Calculated properties

cubic Sr₂Ca₆Au (Fm3̄m), 197Au Mössbauer spectrum by DFT (r2SCAN) -> electric quadrupole splitting at the gold nucleus 0.00 mm/s
monoclinic Fe₈Co₂Ge (C2/m) by DFT (r2SCAN) -> NN Fe–Co separation 2.43 Å, distance between nearest iron atoms 2.47 Å, NN Fe–Ge separation 2.52 Å
orthorhombic Ag₂CaSiS₄ (Pmn2₁) by DFT (r2SCAN) -> D_calc 3.695 g/cm3, mean nearest-neighbour distance 2.301 Å, lattice parameter a 8.521 Å, cell length b 6.732 Å, cell parameter along the c axis 6.458 Å, average Ca-site bond length (4 nearest neighbors) 2.771 Å
tetragonal zinc hydride (P4₂/mnm), (301)-oriented surface by DFT (r2SCAN) (remark: perhaps lowered by a distortion) -> surface energy γ 0.3 J/m2
tetragonal ordered CaIn₀.₈Al₀.₂ (P4/mmm) by DFT (r2SCAN) -> Vzz at the Al nucleus 0.31 ×10²¹ V/m², asymmetry parameter of the electric field gradient at Al 0.00, modulus of the aluminum nuclear quadrupole coupling e²Qq/h 1.09 MHz, highest NQR transition frequency for Al 0.327 MHz
orthorhombic NbSbO₄ (Pnna), hole carriers by r²SCAN with spin–orbit coupling -> (PF/τ)_max (300 K) 12 ×10¹⁰ W/(m K² s), (PF/τ)_max (600 K) 25 ×10¹⁰ W/(m K² s), (PF/τ)_max (900 K) 33 ×10¹⁰ W/(m K² s)
rhombohedral NbSeI (R3m) by r²SCAN+rVV10 and HSE06 -> centre of the most intense infrared absorption band 150 cm^-1, integrated molar absorption coefficient of the strongest IR band 40.4 km/mol, sum of IR intensities 136 km/mol, ωLO,max 311 cm^-1
K3Zn2F7 (I4/mmm) by hybrid DFT (HSE06) -> calculated minimum direct band gap 8.09 eV
Pnma TiSi(001) on P63/mmc MoS2(0001) by r²SCAN+rVV10 (remark: this method failed a lab check: work of separation) -> work of separation 0.70 J/m2
Sr2Pd4Sb3P (P-4m2) by DFT (r2SCAN) -> V/N 22 Å^3/atom
orthorhombic Nb₃PtC (Cmcm) by DFT (r2SCAN) -> ΔEf -0.6 eV/atom
P31c Ge3N4(10-10) on I-42d CuGaS2(101) by r²SCAN+rVV10 with HSE06 band edges -> valence band discontinuity ΔEv (positive if higher in Ge₃N₄) -0.884 eV, conduction band discontinuity ΔEc (positive if higher in Ge₃N₄) 0.755 eV
CuHg2GaS4 (I-42m) by DFT (r2SCAN) -> G_VRH 22.24 GPa, VRH Young's modulus 60.28 GPa, elastic constant C11 85.88 GPa, elastic constant C12 57.78 GPa, elastic constant C13 61.59 GPa
orthorhombic Sr₂Sb₂O₅ (Pnma), T = 600 K by DFT (r2SCAN) -> phonon thermal conductivity along the a axis 0.87 W/m·K, κph ∥ b 2.1 W/m·K, c-axis lattice thermal conductivity 1.9 W/m·K
tetragonal Cs₂Ba₁₄Ti₂O₁₇ (P4/nmm) by r²SCAN+rVV10 -> ΔEf -2.8 eV/atom
trigonal FrPtIO₆ (P312) by DFT (r2SCAN) -> valence-band separation Ev1 − Ev2 0.11 eV
GaAtCl (C2/m) by r²SCAN with spin–orbit coupling -> spin-splitting energy ΔE (VB) 0.00 meV, valence-band linear Rashba/Dresselhaus spin-splitting coefficient 0.00 eV Å, energy separation of the spin-split conduction bands 0.00 meV, k-linear conduction-band spin-splitting coefficient 0.00 eV Å
chalcopyrite AgGaS2 (I-42d), Pt substituting for Ag, 25% Pt by DFT (r2SCAN) -> lattice parameter a 5.751 Å, cell parameter along the c axis 10.15 Å, mean dopant–neighbour distance over the 4 closest atoms 2.412 Å, change in average atomic volume -2.322 %
monoclinic Cu₂ZnGeTe₂S₂ (C2) by DFT (r2SCAN) -> me* 0.19 m_0
hexagonal Ti₆CoP₂ (P6̄2m) by DFT (r2SCAN) -> avg. Bader vol. (Ti) 11.4 Å³, avg. Bader vol. (Co) 20.2 Å³, avg. Bader vol. (P) 21.6 Å³
trigonal ordered MgTe₀.₂Se₀.₈ (P3m1) by r²SCAN+rVV10 -> V/N 27 Å^3/atom
rhombohedral Ta₂W₃Ru₂ (R3̄m) by HISS -> density of states within about 0.2 eV of the Fermi energy 0.518 states/eV per atom
cubic RhSbSe (P2₁3) by DFT (r2SCAN) -> K/μ 1.63, longitudinal sound velocity 5.16 km/s, speed of sound (transverse waves) 3.00 km/s, mean acoustic wave velocity 3.33 km/s, θ_Debye 364 K, κph,min 0.84 W/m·K
KIrTe2 (R-3m), carriers: electrons by PBEsol, with the gap widened to HSE06's -> high-frequency dielectric constant with the band gap corrected to the HSE06 value 10.5, total (electronic + ionic) dielectric constant with the gap shifted to that of HSE06 12.9